Computed values

Within r2SCAN+rVV10, La6P2TeSe3 (C2/m) is found to have a Fermi-level density of states of 0.39 per eV per atom.

yttrium magnesium sulfide (Y$_3$Mg$_4$S$_8$) (C2/m) was studied in r2SCAN, where its Fermi-level density of states equals 0.15 per eV per atom.